Calculated properties

We ran r2SCAN+SOC on mobile holes (h⁺) in Cu₂ScGaO₄ [P3̄m1] (remark: The undoped crystal's own electrons and holes change the coefficient by 10 μV/K or more up to 10¹⁸ per cm³ at 900 K, and the second set's often at heavier doping and lower temperature too. Those values hang on the gap, and on giving electrons and holes the same relaxation time. r2SCAN usually makes a gap too narrow. HSE06 gives these bands a gap of 2.50 eV) and found that its max. power factor/τ (T = 300 K) is 48 ×10¹⁰ W/(m K² s), its max. power factor/τ (T = 600 K) is 74 ×10¹⁰ W/(m K² s) and its max. power factor/τ (T = 900 K) is 86 ×10¹⁰ W/(m K² s).
We ran r2SCAN+SOC on electrons in GaAlTe3 [Cc] (remark: The undoped crystal's own electrons and holes change the coefficient by 10 μV/K or more up to 10¹⁸ per cm³ at 900 K, and the second set's often at heavier doping and lower temperature too. Those values hang on the gap, and on giving electrons and holes the same relaxation time. r2SCAN usually makes a gap too narrow. HSE06 gives these bands a gap of 1.23 eV) and found that its maximum power factor divided by relaxation time at 600 K with a Seebeck coefficient magnitude of at least 100 μV/K is 13 ×10¹⁰ W/(m K² s) and its maximum power factor divided by relaxation time at 900 K with a Seebeck coefficient magnitude of at least 100 μV/K is 29 ×10¹⁰ W/(m K² s).
When electrons as charge carriers in NaHF₂ [I4/mcm] is calculated with HSE06+SOC, the max. power factor/τ (T = 300 K) is 3.2 ×10¹⁰ W/(m K² s), the max. power factor/τ (T = 600 K) is 8.8 ×10¹⁰ W/(m K² s) and the max. power factor/τ (T = 900 K) is 16 ×10¹⁰ W/(m K² s).
We ran HSE06+SOC on holes in Ba3Ge2B6O16 [P-1] (remark: The holes are so heavy that they may hop rather than move in bands, which the calculation assumes) and found that its max. power factor/τ (T = 300 K) is 5.9 ×10¹⁰ W/(m K² s), its max. power factor/τ (T = 600 K) is 5.9 ×10¹⁰ W/(m K² s) and its max. power factor/τ (T = 900 K) is 5.3 ×10¹⁰ W/(m K² s).
We ran r2SCAN+SOC on holes in Cu2SiSe2S [Cmc21] (remark: The undoped crystal's own electrons and holes change the coefficient by 10 μV/K or more up to 10¹⁸ per cm³ at 900 K, and the second set's often at heavier doping and lower temperature too. Those values hang on the gap, and on giving electrons and holes the same relaxation time. r2SCAN usually makes a gap too narrow. HSE06 gives these bands a gap of 1.87 eV) and found that its max. power factor/τ (T = 300 K) is 7.1 ×10¹⁰ W/(m K² s), its max. power factor/τ (T = 600 K) is 22 ×10¹⁰ W/(m K² s) and its max. power factor/τ (T = 900 K) is 39 ×10¹⁰ W/(m K² s).
When electrons in SiAsSe3 [R-3] is calculated with r2SCAN+SOC, the max. power factor/τ (T = 300 K) is 18 ×10¹⁰ W/(m K² s), the max. power factor/τ (T = 600 K) is 40 ×10¹⁰ W/(m K² s) and the max. power factor/τ (T = 900 K) is 54 ×10¹⁰ W/(m K² s).
When mobile holes (h⁺) in TaPtAl [F4̄3m] is calculated with r2SCAN+SOC (remark: The undoped crystal's own electrons and holes change the coefficient by 10 μV/K or more up to 10¹⁸ per cm³ at 600 K and up to 10¹⁹ at 900 K, and the second set's often at heavier doping and lower temperature too. Those values hang on the gap, and on giving electrons and holes the same relaxation time. HSE06 gives these bands a gap of 1.12 eV), the max. power factor/τ (T = 300 K) is 25 ×10¹⁰ W/(m K² s), the max. power factor/τ (T = 600 K) is 54 ×10¹⁰ W/(m K² s) and the max. power factor/τ (T = 900 K) is 83 ×10¹⁰ W/(m K² s).
We ran HSE06+SOC on mobile holes (h⁺) in MgSn(BO₃)₂ [R3̄] and found that its max. power factor/τ (T = 300 K) is 42 ×10¹⁰ W/(m K² s), its max. power factor/τ (T = 600 K) is 59 ×10¹⁰ W/(m K² s) and its max. power factor/τ (T = 900 K) is 62 ×10¹⁰ W/(m K² s).
We ran r2SCAN+SOC on electrons in Sr2YNbO6 [P21/c] and found that its max. power factor/τ (T = 300 K) is 24 ×10¹⁰ W/(m K² s), its max. power factor/τ (T = 600 K) is 52 ×10¹⁰ W/(m K² s) and its max. power factor/τ (T = 900 K) is 72 ×10¹⁰ W/(m K² s).
We ran r2SCAN+SOC on electrons as charge carriers in SrTeSe₂ [Pm] (remark: The undoped crystal's own electrons and holes change the coefficient by 10 μV/K or more up to 10¹⁸ per cm³ at 600 K and up to 10¹⁹ at 900 K, and the second set's often at heavier doping and lower temperature too. Those values hang on the gap, and on giving electrons and holes the same relaxation time. r2SCAN usually makes a gap too narrow. HSE06 gives these bands a gap of 0.78 eV) and found that its max. power factor/τ (T = 300 K) is 5.2 ×10¹⁰ W/(m K² s), its max. power factor/τ (T = 600 K) is 18 ×10¹⁰ W/(m K² s) and its max. power factor/τ (T = 900 K) is 34 ×10¹⁰ W/(m K² s).
When electrons in ErPdP [Pnma] is calculated with r2SCAN+SOC (remark: The undoped crystal's own electrons and holes change the coefficient by 10 μV/K or more up to 10²⁰ per cm³ at 300 K, up to 10²⁰ at 600 K and up to 10²⁰ at 900 K, and the second set's often at heavier doping and lower temperature too. Those values hang on the overlap, and on giving electrons and holes the same relaxation time. r2SCAN can close a real gap. In the DFT code and without spin-orbit coupling, HSE06 gives these bands no gap), the max. power factor/τ (T = 300 K) is 17 ×10¹⁰ W/(m K² s), the max. power factor/τ (T = 600 K) is 39 ×10¹⁰ W/(m K² s) and the max. power factor/τ (T = 900 K) is 57 ×10¹⁰ W/(m K² s).
We ran HSE06+SOC on electrons in Th(NO3)2(OH)2·2H2O [C2/c] (remark: The electrons are so heavy that they may hop rather than move in bands, which the calculation assumes) and found that its max. power factor/τ (T = 300 K) is 6.3 ×10¹⁰ W/(m K² s), its max. power factor/τ (T = 600 K) is 8.0 ×10¹⁰ W/(m K² s) and its max. power factor/τ (T = 900 K) is 8.2 ×10¹⁰ W/(m K² s).